Simulation summary

Crystal; Symmetry; Theory; Result
Bi2Se3; No. 44; rev-vdW-DF2; total spin moment 0.00 μB/formula unit
chalcopyrite MnSiP2; -; PBE; magnetic moment per formula unit 0.00 μB
TlVF3; No. 221; mTASK; total magnetic moment per formula unit 0.00 μB
Rh6AgGa5; Cmmm; r2SCAN; magnetic moment per formula unit 0.00 μB